Calculated properties

Electron carriers in HgBeTe2 (space group I-42d) was studied in HSE06+SOC, where its Seebeck coefficient at 600 K and a carrier concentration of 1e+18 cm⁻³ equals -601 μV/K, its Seebeck coefficient at 600 K and a carrier concentration of 1e+19 cm⁻³ equals -405 μV/K, its Seebeck coefficient at 600 K and a carrier concentration of 1e+20 cm⁻³ equals -221 μV/K and its Seebeck coefficient at 600 K and a carrier concentration of 1e+21 cm⁻³ equals -77 μV/K.

Within HSE06+SOC, p-type transport in BiRuTe (space group P21/c) is found to have a Seebeck coefficient at 600 K and a carrier concentration of 1e+18 cm⁻³ of 609 μV/K, a Seebeck coefficient at 600 K and a carrier concentration of 1e+19 cm⁻³ of 418 μV/K, a Seebeck coefficient at 600 K and a carrier concentration of 1e+20 cm⁻³ of 232 μV/K and a Seebeck coefficient at 600 K and a carrier concentration of 1e+21 cm⁻³ of 95 μV/K.

Electrons in C6H3KN2O4 (space group Cc) was studied in HSE06+SOC, where its Seebeck coefficient at 600 K and a carrier concentration of 1e+18 cm⁻³ equals -704 μV/K, its Seebeck coefficient at 600 K and a carrier concentration of 1e+19 cm⁻³ equals -506 μV/K, its Seebeck coefficient at 600 K and a carrier concentration of 1e+20 cm⁻³ equals -309 μV/K and its Seebeck coefficient at 600 K and a carrier concentration of 1e+21 cm⁻³ equals -123 μV/K.

Within r²SCAN+SOC, holes in SnTeSe4 (space group P2/m) (remark: The undoped crystal's own electrons and holes change the coefficient by 10 μV/K or more up to 10²⁰ per cm³ at 300 K, up to 10²⁰ at 600 K and up to 10²¹ at 900 K, and the second set's often at heavier doping and lower temperature too. Those values hang on the overlap, and on giving electrons and holes the same relaxation time. r2SCAN can close a real gap. HSE06 gives these bands a gap of 0.22 eV) is found to have a Seebeck coefficient at 600 K and a carrier concentration of 1e+18 cm⁻³ of 54 μV/K, a Seebeck coefficient at 600 K and a carrier concentration of 1e+19 cm⁻³ of 67 μV/K, a Seebeck coefficient at 600 K and a carrier concentration of 1e+20 cm⁻³ of 152 μV/K and a Seebeck coefficient at 600 K and a carrier concentration of 1e+21 cm⁻³ of 116 μV/K.

Within HSE06+SOC, electron carriers in Sr3SnSe4 (space group Pmm2) is found to have a Seebeck coefficient at 600 K and a carrier concentration of 1e+18 cm⁻³ of -451 μV/K, a Seebeck coefficient at 600 K and a carrier concentration of 1e+19 cm⁻³ of -255 μV/K and a Seebeck coefficient at 600 K and a carrier concentration of 1e+20 cm⁻³ of -81 μV/K.

Within HSE06+SOC, p-type transport in Ag2MgGaF7 weberite (remark: The holes are so heavy that they may hop rather than move in bands, which the calculation assumes) is found to have a Seebeck coefficient at 600 K and a carrier concentration of 1e+18 cm⁻³ of 860 μV/K, a Seebeck coefficient at 600 K and a carrier concentration of 1e+19 cm⁻³ of 661 μV/K, a Seebeck coefficient at 600 K and a carrier concentration of 1e+20 cm⁻³ of 463 μV/K and a Seebeck coefficient at 600 K and a carrier concentration of 1e+21 cm⁻³ of 262 μV/K.

Electrons in BaSrMgAsP (space group Cmc21) was studied in r²SCAN+SOC, where its Seebeck coefficient at 600 K and a carrier concentration of 1e+18 cm⁻³ equals -491 μV/K, its Seebeck coefficient at 600 K and a carrier concentration of 1e+19 cm⁻³ equals -296 μV/K, its Seebeck coefficient at 600 K and a carrier concentration of 1e+20 cm⁻³ equals -127 μV/K and its Seebeck coefficient at 600 K and a carrier concentration of 1e+21 cm⁻³ equals -61 μV/K.

Electron carriers in W3Se2S4 (space group P3m1) was studied in r²SCAN+SOC (remark: The undoped crystal's own electrons and holes change the coefficient by 10 μV/K or more up to 10¹⁸ per cm³ at 900 K, and the second set's often at heavier doping and lower temperature too. Those values hang on the gap, and on giving electrons and holes the same relaxation time. r2SCAN usually makes a gap too narrow. HSE06 gives these bands a gap of 1.06 eV), where its Seebeck coefficient at 600 K and a carrier concentration of 1e+18 cm⁻³ equals -611 μV/K, its Seebeck coefficient at 600 K and a carrier concentration of 1e+19 cm⁻³ equals -415 μV/K, its Seebeck coefficient at 600 K and a carrier concentration of 1e+20 cm⁻³ equals -224 μV/K and its Seebeck coefficient at 600 K and a carrier concentration of 1e+21 cm⁻³ equals -91 μV/K.

Within r²SCAN+SOC, holes in LaInTeO6 (space group P-31c) (remark: The holes are so heavy that they may hop rather than move in bands, which the calculation assumes) is found to have a Seebeck coefficient at 600 K and a carrier concentration of 1e+18 cm⁻³ of 839 μV/K, a Seebeck coefficient at 600 K and a carrier concentration of 1e+19 cm⁻³ of 641 μV/K, a Seebeck coefficient at 600 K and a carrier concentration of 1e+20 cm⁻³ of 442 μV/K and a Seebeck coefficient at 600 K and a carrier concentration of 1e+21 cm⁻³ of 245 μV/K.

Electron carriers in Ag3PO4 (space group I-42m) was studied in r²SCAN+SOC (remark: The undoped crystal's own electrons and holes change the coefficient by 10 μV/K or more up to 10¹⁸ per cm³ at 600 K and up to 10¹⁹ at 900 K, and the second set's often at heavier doping and lower temperature too. Those values hang on the gap, and on giving electrons and holes the same relaxation time. r2SCAN usually makes a gap too narrow. HSE06 gives these bands a gap of 1.64 eV), where its Seebeck coefficient at 600 K and a carrier concentration of 1e+18 cm⁻³ equals -274 μV/K, its Seebeck coefficient at 600 K and a carrier concentration of 1e+19 cm⁻³ equals -264 μV/K and its Seebeck coefficient at 600 K and a carrier concentration of 1e+20 cm⁻³ equals -106 μV/K.

Electrons in CuBe2GaS4 (space group I-42m) was studied in r²SCAN+SOC, where its Seebeck coefficient at 600 K and a carrier concentration of 1e+18 cm⁻³ equals -571 μV/K, its Seebeck coefficient at 600 K and a carrier concentration of 1e+19 cm⁻³ equals -377 μV/K, its Seebeck coefficient at 600 K and a carrier concentration of 1e+20 cm⁻³ equals -210 μV/K and its Seebeck coefficient at 600 K and a carrier concentration of 1e+21 cm⁻³ equals -96 μV/K.

Within r²SCAN+SOC, p-type transport in Bi4As2S3 (space group P-3m1) (remark: The undoped crystal's own electrons and holes change the coefficient by 10 μV/K or more up to 10¹⁹ per cm³ at 300 K, up to 10²⁰ at 600 K and up to 10²⁰ at 900 K, and the second set's often at heavier doping and lower temperature too. Those values hang on the gap, and on giving electrons and holes the same relaxation time. r2SCAN usually makes a gap too narrow. HSE06 gives these bands a gap of 0.10 eV) is found to have a Seebeck coefficient at 600 K and a carrier concentration of 1e+19 cm⁻³ of 70 μV/K, a Seebeck coefficient at 600 K and a carrier concentration of 1e+20 cm⁻³ of 193 μV/K and a Seebeck coefficient at 600 K and a carrier concentration of 1e+21 cm⁻³ of 116 μV/K.

Holes in BaAl2(P2O7)2 (space group P-1) was studied in r²SCAN+SOC, where its Seebeck coefficient at 600 K and a carrier concentration of 1e+18 cm⁻³ equals 784 μV/K, its Seebeck coefficient at 600 K and a carrier concentration of 1e+19 cm⁻³ equals 585 μV/K, its Seebeck coefficient at 600 K and a carrier concentration of 1e+20 cm⁻³ equals 387 μV/K and its Seebeck coefficient at 600 K and a carrier concentration of 1e+21 cm⁻³ equals 189 μV/K.

Electron carriers in Ba2CdAs2 (space group Cmc21) was studied in HSE06+SOC, where its Seebeck coefficient at 600 K and a carrier concentration of 1e+18 cm⁻³ equals -367 μV/K, its Seebeck coefficient at 600 K and a carrier concentration of 1e+19 cm⁻³ equals -184 μV/K and its Seebeck coefficient at 600 K and a carrier concentration of 1e+20 cm⁻³ equals -77 μV/K.

Electron carriers in Sr2MgP2 (space group Cmc21) was studied in r²SCAN+SOC, where its Seebeck coefficient at 600 K and a carrier concentration of 1e+18 cm⁻³ equals -503 μV/K, its Seebeck coefficient at 600 K and a carrier concentration of 1e+19 cm⁻³ equals -308 μV/K, its Seebeck coefficient at 600 K and a carrier concentration of 1e+20 cm⁻³ equals -141 μV/K and its Seebeck coefficient at 600 K and a carrier concentration of 1e+21 cm⁻³ equals -67 μV/K.

Holes in BaSrAg2Se2F2 (space group P4mm) was studied in HSE06+SOC, where its Seebeck coefficient at 600 K and a carrier concentration of 1e+18 cm⁻³ equals 620 μV/K, its Seebeck coefficient at 600 K and a carrier concentration of 1e+19 cm⁻³ equals 423 μV/K, its Seebeck coefficient at 600 K and a carrier concentration of 1e+20 cm⁻³ equals 234 μV/K and its Seebeck coefficient at 600 K and a carrier concentration of 1e+21 cm⁻³ equals 96 μV/K.

Within HSE06+SOC, electron carriers in SrNb2O6 (space group Pbam) is found to have a Seebeck coefficient at 600 K and a carrier concentration of 1e+18 cm⁻³ of -593 μV/K, a Seebeck coefficient at 600 K and a carrier concentration of 1e+19 cm⁻³ of -396 μV/K, a Seebeck coefficient at 600 K and a carrier concentration of 1e+20 cm⁻³ of -207 μV/K and a Seebeck coefficient at 600 K and a carrier concentration of 1e+21 cm⁻³ of -64 μV/K.

Within r²SCAN+SOC, electron carriers in filled skutterudite ThRu4P12 (remark: The undoped crystal's own electrons and holes change the coefficient by 10 μV/K or more up to 10¹⁹ per cm³ at 300 K, up to 10²⁰ at 600 K and up to 10²⁰ at 900 K, and the second set's often at heavier doping and lower temperature too. Those values, of which some even have their sign reversed, hang on the gap, and on giving electrons and holes the same relaxation time. r2SCAN usually makes a gap too narrow. HSE06 gives these bands a gap of 0.37 eV) is found to have a Seebeck coefficient at 600 K and a carrier concentration of 1e+18 cm⁻³ of 70 μV/K, a Seebeck coefficient at 600 K and a carrier concentration of 1e+19 cm⁻³ of -3 μV/K, a Seebeck coefficient at 600 K and a carrier concentration of 1e+20 cm⁻³ of -321 μV/K and a Seebeck coefficient at 600 K and a carrier concentration of 1e+21 cm⁻³ of -184 μV/K.

Electron carriers in α-KHF2 (space group I4/mcm) was studied in HSE06+SOC, where its Seebeck coefficient at 600 K and a carrier concentration of 1e+18 cm⁻³ equals -510 μV/K, its Seebeck coefficient at 600 K and a carrier concentration of 1e+19 cm⁻³ equals -314 μV/K and its Seebeck coefficient at 600 K and a carrier concentration of 1e+20 cm⁻³ equals -136 μV/K.

Electron carriers in monazite-type BiPO4 was studied in r²SCAN+SOC, where its Seebeck coefficient at 600 K and a carrier concentration of 1e+18 cm⁻³ equals -690 μV/K, its Seebeck coefficient at 600 K and a carrier concentration of 1e+19 cm⁻³ equals -492 μV/K, its Seebeck coefficient at 600 K and a carrier concentration of 1e+20 cm⁻³ equals -297 μV/K and its Seebeck coefficient at 600 K and a carrier concentration of 1e+21 cm⁻³ equals -122 μV/K.

Electron carriers in Y2ScN3 (space group P-3m1) was studied in r²SCAN+SOC (remark: The undoped crystal's own electrons and holes change the coefficient by 10 μV/K or more up to 10¹⁸ per cm³ at 600 K and up to 10¹⁹ at 900 K, and the second set's often at heavier doping and lower temperature too. Those values hang on the gap, and on giving electrons and holes the same relaxation time. r2SCAN usually makes a gap too narrow. HSE06 gives these bands a gap of 0.98 eV), where its Seebeck coefficient at 600 K and a carrier concentration of 1e+18 cm⁻³ equals -398 μV/K, its Seebeck coefficient at 600 K and a carrier concentration of 1e+19 cm⁻³ equals -334 μV/K, its Seebeck coefficient at 600 K and a carrier concentration of 1e+20 cm⁻³ equals -156 μV/K and its Seebeck coefficient at 600 K and a carrier concentration of 1e+21 cm⁻³ equals -46 μV/K.

Within HSE06+SOC, electrons in LiBeAs (space group P4/nmm) is found to have a Seebeck coefficient at 600 K and a carrier concentration of 1e+18 cm⁻³ of -498 μV/K, a Seebeck coefficient at 600 K and a carrier concentration of 1e+19 cm⁻³ of -303 μV/K, a Seebeck coefficient at 600 K and a carrier concentration of 1e+20 cm⁻³ of -143 μV/K and a Seebeck coefficient at 600 K and a carrier concentration of 1e+21 cm⁻³ of -111 μV/K.

Holes in BiF3 (space group Pnma) was studied in HSE06+SOC, where its Seebeck coefficient at 600 K and a carrier concentration of 1e+18 cm⁻³ equals 793 μV/K, its Seebeck coefficient at 600 K and a carrier concentration of 1e+19 cm⁻³ equals 595 μV/K, its Seebeck coefficient at 600 K and a carrier concentration of 1e+20 cm⁻³ equals 397 μV/K and its Seebeck coefficient at 600 K and a carrier concentration of 1e+21 cm⁻³ equals 199 μV/K.

Electrons in AgAu3S2 (space group R-3m) was studied in HSE06+SOC, where its Seebeck coefficient at 600 K and a carrier concentration of 1e+18 cm⁻³ equals -474 μV/K, its Seebeck coefficient at 600 K and a carrier concentration of 1e+19 cm⁻³ equals -286 μV/K, its Seebeck coefficient at 600 K and a carrier concentration of 1e+20 cm⁻³ equals -147 μV/K and its Seebeck coefficient at 600 K and a carrier concentration of 1e+21 cm⁻³ equals -93 μV/K.